First-principles data

crystal  symmetry  theory  remark  result
PdGeTe4  P2/m  rVV10  doubtful: it relaxed to a cell whose proportions differ from the given one's by over 8%  conventional cell volume (Z = 1) 169.9 Å³
GeS2  Cc, no. 9  r2SCAN+rVV10  -  conventional cell volume (Z = 8) 591.6 Å³
Na6Mn2C2AsPO14  Pm, no. 6  PET-OMat-S (machine-learned potential)  -  conventional cell volume 333.6 Å³; number of atoms in the cell 26
In3GaN4  Cc, no. 9  SevenNet-0 (machine-learned potential)  -  conventional cell volume (32 atoms) 477.7 Å³
AgInSn  R3m, no. 160  MS-PBEl  -  conventional cell volume (hexagonal axes, 9 atoms) 206.8 Å³
SrLaVO4  Fmm2, no. 42  SevenNet-0 (machine-learned potential)  -  conventional cell volume (Z = 4) 392.2 Å³
GeBi4Te7  P-3m1, no. 164  rev-vdW-DF2  -  conventional cell volume 400.2 Å³; number of formula units Z 1
BiAl2O3F3  P31m, no. 157  r2SCAN+rVV10  -  conventional cell volume 110.5 Å³; number of atoms in the cell 9
Hf4Mn  I4/m, no. 87  PET-OMat-S (machine-learned potential)  -  conventional cell volume 198.0 Å³; number of atoms in the cell 10; volume per atom 19.80 Å³
MgCrF5  C2/c, no. 15  r2SCAN+U  -  conventional cell volume 334.0 Å³; number of formula units Z 4
Ga6N2P3As  P3m1, no. 156  hybrid DFT (HSE06)  -  conventional cell volume (12 atoms) 211.5 Å³
Sc4CrCuC4  Cm, no. 8  DFT (PBEsol)  -  conventional cell volume (Z = 2) 264.9 Å³; volume per atom 13.25 Å³